Computed values

formula	space group	system	functional	remark	result
6H-ZnBa$_{3}$Sb$_{2}$O$_{9}$	-	free carriers (electrons)	HSE06+SOC	-	Seebeck coefficient at 900 K and a carrier concentration of 1e+18 cm⁻³ -494 μV K⁻¹; Seebeck coefficient at 900 K and a carrier concentration of 1e+19 cm⁻³ -298 μV K⁻¹; Seebeck coefficient at 900 K and a carrier concentration of 1e+20 cm⁻³ -125 μV K⁻¹
In$_{2}$Ba$_{13}$	P-1	-	DFT (r2SCAN)	-	shear modulus G 5.3 GPa; Young's modulus E 13.4 GPa; Poisson's ratio σ 0.26; theoretical density 3.85 g/cm^3; bulk modulus (K) 9.3 GPa; universal elastic anisotropy (A$_{U}$) 0.87
InAuSc$_{2}$	P4/mmm	-	DFT (r2SCAN)	-	bulk modulus 89 GPa
Sr3Th2HfP6	C2/m	-	r2SCAN+SOC	-	spin splitting of the valence band 0.00 meV; k-linear spin-splitting coefficient of the valence band 0.00 eV Å; spin-splitting energy ΔE (CB) 0.00 meV; k-linear conduction-band spin-splitting coefficient 0.00 eV Å
C$_{6}$H$_{8}$CdN$_{6}$O$_{6}$	P2$_{1}$/c	-	r2SCAN+rVV10	-	E_above_hull 141 meV per atom; cohesive energy per atom 4.73 eV per atom; theoretical density 2.31 g/cm^3
nordenskiöldine (CaSnB$_{2}$O$_{6}$)	-	point defect $\mathrm{Al_{Sn}}$, in the growth environment that most promotes this defect	r2SCAN with HSE06 band edges	further charges may be stable	ΔE$_{f}$(q = 0) with the Fermi energy at the VBM 1.43 eV; ΔE$_{f}$(q = -1) with the Fermi energy at the VBM 3.22 eV
Zn$_{3}$Pd$_{2}$RhZr$_{3}$	P-62m	-	DFT (r2SCAN)	-	second-order elastic constant C$_{11}$ 212 GPa; second-order elastic constant C$_{12}$ 129 GPa; second-order elastic constant C$_{13}$ 122 GPa; second-order elastic constant C$_{33}$ 144 GPa; second-order elastic constant C$_{44}$ 53.3 GPa
Cs4ZnO3	P21/c	-	r2SCAN+rVV10 shifted to the HSE06 gap	-	refractive index n (λ → ∞) 1.87; high-frequency dielectric constant 3.51; index of refraction at 589 nm 1.93; optical anisotropy Δn in the long-wavelength limit 0.058; refractive-index anisotropy at 589 nm 0.077; Abbe's number 20